DFT results

Compound, Symmetry, Functional, E_form [eV/atom], observed
TiWO4, "C2/m, No. 12", GGA-PBEsol, -2.42, -
BeAlSiO4(OH), P21/c, LAK, -2.77, "formation enthalpy -2533 kJ/mol (euclase, 298 K)"
Cu2HgSiS4, "I-42m, No. 121", r2SCAN+rVV10, -0.50, -
Cs2NaGdHF5, "P3m1, No. 156", r²SCAN, -3.02, -
ZnSnSe2, "Pmn21, No. 31", r2SCAN+rVV10, -0.64, -
YCuSnSe3, "Cmcm, No. 63", r²SCAN, -1.07, -
BaCa2S3, "P-3m1, No. 164", r2SCAN+rVV10, -2.43, -
Cr2TiN2H, "P-3m1, No. 164", r²SCAN, -0.85, -
NiPt3Zn2, "P4/mmm, No. 123", r²SCAN, -0.42, -
SrAgTeCl, "P4/nmm, No. 129", GGA-PBEsol, -1.40, -
GdVO4, "I41/amd, No. 141", BLYP, -3.18, -
Cs3PdCl7, P4/mbm, r2SCAN+rVV10, -1.65, -
double perovskite La2CuIrO6, "P-1, No. 2", r2SCAN+U, -2.38, -
Tl2MnUCl8, "P2/m, No. 10", r2SCAN+U+rVV10, -1.62, -
Rb4Nb9O16, "Fmm2, No. 42", r²SCAN, -2.47, -
Au4ZrO4, "P1, No. 1", r²SCAN, -1.25, -